Calculated properties

HSE gives Cu2GaBS4 (I-4, no. 82) a theoretical lowest direct bandgap of 3.102 eV.

r²SCAN gives ScZn11Ga (C2/m, no. 12) a magnitude of the Ga quadrupole coupling constant of 6.83 MHz and a maximum gallium nuclear quadrupole resonance (NQR) frequency of 3.43 MHz.

HSE06 with spin-orbit coupling predicts that BaCrO4 (barium chromate(VI)) (Pnma, no. 62) has a difference between the direct and fundamental band gaps (HSE06+SOC) of 0.02 eV and a spin–orbit lowering of the HSE06 gap Eg of 0.00 eV.

r2SCAN+rVV10 with HSE06 band edges predicts that W (110) on ZrSiO4 (100) has an electron Schottky barrier of 1.92 eV.

HSE predicts that Sr2ScMoO6 (P-1, no. 2) has a theoretical direct gap Eg^dir of 1.32 eV.

r²SCAN gives Mg4Ta3W2Au5 (P4/mmm, no. 123) a mean atomic volume of 17.4 A^3/atom.

r²SCAN gives YMgSn (Pnma, no. 62) a plasma frequency of 2.66 eV, a √⟨v_F²⟩ of 3.83 ×10⁵ m/s, a product of resistivity and mean free path of 28.8 ×10⁻¹⁶ Ω m², a minimum unscreened plasma frequency of 2.13 eV, a Drude plasma energy (maximum over directions) of 3.03 eV and a ρλ along the most favorable axis of 24.1 ×10⁻¹⁶ Ω m².

r²SCAN gives WTi3N4 (P3m1, no. 156) a formation energy from the elements of -1.18 eV atom⁻¹.

r2SCAN+rVV10 predicts that HgGeSe (C2/m, no. 12) has a hyperbolic bandwidth of 0.03 eV and an interband ε2 averaged over 800–2500 nm of 11.

mBEEF predicts that SrMgPd2Hg (F222, no. 22) has a mean density of states in a window of roughly ±0.4 eV centred on EF of 0.341 states/eV per atom.

r²SCAN gives Sr2MgPd3Sb4 (P-4m2, no. 115) a ρλ along the worst axis of 46.8 ×10⁻¹⁶ Ω m².

HSE predicts that Fe2WO6 (Pnnm, no. 58) has a magnitude of the largest Fe magnetic moment within atomic spheres of 3.97 Bohr magnetons.

r2SCAN+rVV10 predicts that C6H8Br2HgN2 (P-1, no. 2) has a compression modulus of 12 GPa.

r²SCAN gives Y3AuGa3 (C2/m, no. 12) a density of states at the Fermi level with spin-orbit coupling of 0.39 per eV per atom.

r2SCAN with HSE06 band edges predicts that an arsenic-site vacancy in SrZn2As2 (P-3m1, no. 164) (remark: further charges may be stable) has a (+1/-1) defect level above the top of the valence band of 0.83 eV, a (+1/-1) defect level below the bottom of the conduction band of 0.31 eV, a (-1/-2) defect level above the top of the valence band of 0.84 eV and a (-1/-2) defect level below the bottom of the conduction band of 0.31 eV.

r²SCAN gives TbCu(SO4)(OH)3 (Pnma, no. 62) an electron band mass of 23.00 m_0.